Compound, Space group, Theory, Result
orthorhombic CaLaPdGa, #38, r²SCAN, volume of the unit cell (8 atoms) 207.0 Å³
trigonal NbSnPtS6, #156, rev-vdW-DF2, volume of the unit cell 182.7 Å³; number of formula units Z 1
InGaAlN3, P3m1, SCAN, cell volume 60.16 Å³; number of atoms in the cell 6
Mg4HgCd11Te16, I-42m, HSEsol, volume of the unit cell 2168 Å³; number of formula units Z 2
orthorhombic In3I2Cl, #63, r2SCAN+rVV10, unit cell volume (24 atoms) 799.4 Å³
ZnTe, P6422, PET-OMAD-S (machine-learned potential), unit cell volume (6 atoms) 151.1 Å³
olivine-type LiLuSiO4, -, HSE, unit cell volume (Z = 4) 326.2 Å³; volume per atom 11.65 Å³
Ti2CAs, P63/mmc, GGA-PBEsol, unit cell volume 103.2 Å³; number of atoms in the cell 8
tetragonal VNiPt2, #139, r²SCAN, cell volume 108.0 Å³; number of formula units Z 2; volume per atom 13.50 Å³
monoclinic In4P2AsSb, #6, GGA-PBE, conventional cell volume 237.2 Å³; number of atoms in the cell 8; volume per atom 29.65 Å³
tetragonal CaAuPdGe2, #119, GGA-PBEsol, unit-cell volume (10 atoms) 192.1 Å³; volume per atom 19.21 Å³
hexagonal Sc3ZnAl3Ge2, #189, GGA-PBEsol, unit cell volume (Z = 1) 155.3 Å³
orthorhombic InAl3N4, #38, GGA-PBEsol, unit cell volume 186.3 Å³; number of atoms in the cell 16
cubic Sr3MnO, #221, r2SCAN+rVV10, cell volume V (Z = 1) 141.7 Å³
tetragonal LiGdCd2, #123, r²SCAN, volume of the conventional unit cell 96.68 Å³; number of formula units Z 1; volume per atom 24.17 Å³
orthorhombic Ag4Bi2O5, #52, r²SCAN, unit cell volume (44 atoms) 727.8 Å³; volume per atom 16.54 Å³